We ran the study of a defect in DD-RSH-CAM (with r2SCAN+rVV10's lattice and size correction) on H in an interstitial position (H$_{\mathrm{i}}$) in Mg$_2$GaSbO$_6$ in R3, No. 146 and found that its H⁺ interstitial formation energy for E$_F$ at the top of the valence band (DD-RSH-CAM, chemical potential set by H$_2$ gas) is -3.37 eV.